First-principles data

Compound & Symmetry & Theory & Stiffness coefficient c11 [GPa] & Stiffness coefficient c12 [GPa] & Stiffness coefficient c13 [GPa] & Stiffness coefficient c22 [GPa] & Stiffness coefficient c23 [GPa] & Stiffness coefficient c33 [GPa] \\
\hline
Cu2Ta3S6 & Cmc21 & DFT-r2SCAN & 210 & 59.8 & 53.3 & 208 & 50.6 & 212 \\